With r2SCAN+rVV10, we obtain for K2AuBi (space group Cmcm) an energy separation to the next conduction band at the CBM of 0.21 eV, a smallest energy separation to the next band among states near the valence band maximum of 0.47 eV, a m$_{h}$* along the lightest direction of 1.09 m_e, a largest principal effective mass of holes of 2.04 m_e, an energy separation between the VBM and the opposite-spin valence band edge of 0.00 eV and a vertical energy spacing from the valence band edge to the next band below of 0.70 eV.

With PBEsol+DMFT, we obtain for Pd$_{6}$NiAl$_{2}$ (space group Fmmm) a maximum PM-phase persistent d-shell moment of 0.674 Bohr magnetons and a maximum instantaneous local moment of a d shell of 1.044 Bohr magnetons.

Calculations on C$_{9}$H$_{5}$ClN$_{2}$O$_{2}$ (space group P$\bar{1}$) with r2SCAN+rVV10 yield an energy above the convex hull of 359 meV/atom, an E$_{coh}$ per atom of 5.26 eV per atom and a crystal density of 1.79 g/cm3.

With CAM-B3LYP, we obtain for Mg$_{2}$STe (space group P3m1) (+0.75% biaxial strain in the (0001) plane) a lowest zone-center optical phonon frequency (negative if imaginary) of 73.69 cm-1.